DFT-r2SCAN run on BeIn2SiN4 in I-42m finished: volume of the unit cell = 186.6 Å³, number of formula units Z = 2
MACE-MPA-0 (machine-learned potential) run on NiCoSi in Pnma, #62 finished: volume of the unit cell (12 atoms) = 128.2 Å³, volume per atom = 10.68 Å³
r2SCAN+rVV10 run on SnCe3Cs3S8 in R-3m, #166 finished: volume of the unit cell (hexagonal axes, Z = 3) = 1440 Å³
RPBE run on CuPt-ordered GaAlAs2 finished: volume of the unit cell (hexagonal axes) = 295.3 Å³, number of formula units Z = 3, volume per atom = 24.61 Å³
PET-OMat-S (machine-learned potential) run on Nb2Ti3HfN6 in P4/mmm, #123 finished: volume of the unit cell = 126.2 Å³, number of formula units Z = 1
DFT-r2SCAN run on Mg3B5C in Amm2, #38 finished: volume of the unit cell = 163.8 Å³, number of formula units Z = 2, volume per atom = 9.100 Å³
DFT (LDA) run on IrAgS2 in R-3m, #166 finished: volume of the unit cell (hexagonal axes) = 226.4 Å³, number of formula units Z = 3, volume per atom = 18.87 Å³
PET-OMat-S (machine-learned potential) run on ScTaGa2 in Pmn21 finished: volume of the unit cell (Z = 2) = 144.8 Å³, volume per atom = 18.10 Å³
MACE-MPA-0+D3(BJ) (machine-learned potential) run on AuYSrS3 in P21/m, #11 finished: volume of the unit cell = 273.7 Å³, number of atoms in the cell = 12
DFT-PBEsol run on Cd2MgTe3 in P3m1, #156 finished: volume of the unit cell = 203.6 Å³, number of atoms in the cell = 6
DFT-r2SCAN run on Sc3NaCs2F12 in R-3m, #166 finished: volume of the unit cell (hexagonal axes) = 973.1 Å³, number of formula units Z = 3
rev-vdW-DF2 run on V5Te2 in I4/mmm, #139 finished: volume of the unit cell (14 atoms) = 242.5 Å³